Simulation summary

orthorhombic Sn7Pd2Ca3 (#65) was studied in r²SCAN, where its heat of formation equals -0.54 eV per atom.

monoclinic InMnCdBr5 (#15) was studied in r2SCAN+U+rVV10, where its heat of formation equals -0.98 eV per atom.

cubic Na4Cl3Br (#221) was studied in BEEF-vdW, where its heat of formation equals -1.91 eV per atom.

orthorhombic thorium ditelluride (#62) was studied in r2SCAN+rVV10, where its heat of formation equals -1.42 eV per atom.

Experiment gives MoSe2 (P63/mmc) a formation enthalpy of -234.4 kJ/mol, or -0.8098 eV/atom (298 K, fluorine combustion calorimetry). Within r2SCANh, 2H-molybdenum diselenide is found to have a heat of formation of -0.77 eV per atom.

Within PET-OMat-S (machine-learned potential), Ti15Ru (Pm-3m) is found to have a heat of formation of -0.03 eV per atom.

Within r²SCAN, cubic Sn18Pb8NaTe27 (#225) is found to have a heat of formation of -0.36 eV per atom.

tetragonal Al5RhZr (#123) was studied in LDA, where its heat of formation equals -0.66 eV per atom.

Ge2Ga2Te5 (P-3m1) was studied in r2SCAN+rVV10, where its heat of formation equals -0.13 eV per atom.

orthorhombic Pd3Ba2As3 (#71) was studied in r²SCAN, where its heat of formation equals -0.94 eV per atom.

Within PBEsol, rhombohedral Sn5STe4 (#166) is found to have a heat of formation of -0.32 eV per atom.

Within r2SCAN+rVV10, tetragonal Hg2GeTe4 (#82) is found to have a heat of formation of -0.13 eV per atom.

orthorhombic BiPbO2Cl (#63) was studied in r2SCANh, where its heat of formation equals -1.41 eV per atom.

monoclinic CdZn2Be3Se3Te3 (#8) was studied in TM (remark: doubtful: it includes the strain energy of another functional's geometry), where its heat of formation equals -0.36 eV per atom.

Within r2SCAN+rVV10, Cr2GeTe3 (P-6m2) is found to have a heat of formation of -0.17 eV per atom.

Na3Sc3ZrTe8 (R-3m) was studied in r2SCAN+rVV10, where its heat of formation equals -1.33 eV per atom.

Within HSE06, monoclinic NiVSc2O6 (#14) (remark: doubtful: it includes the strain energy of another functional's geometry) is found to have a heat of formation of -2.96 eV per atom.

monoclinic AgKSbSe3 (#11) was studied in r2SCAN+rVV10, where its heat of formation equals -0.51 eV per atom.

Within r2SCAN+rVV10, tetragonal InPt2La2 (#127) is found to have a heat of formation of -1.14 eV per atom.

Within r²SCAN, tetragonal PtIr2TaY2Sb3 (#119) is found to have a heat of formation of -1.03 eV per atom.

Within r2SCAN+rVV10, trigonal HgCeBr6 (#162) is found to have a heat of formation of -1.24 eV per atom.

Within r²SCAN, Rb2LiInF6 (Fm-3m) is found to have a heat of formation of -3.03 eV per atom.

tetragonal HgAgRbS2 (#119) was studied in PBEsol, where its heat of formation equals -0.47 eV per atom.

rhombohedral Tb4Ba3O9 (#155) was studied in r²SCAN, where its heat of formation equals -3.45 eV per atom.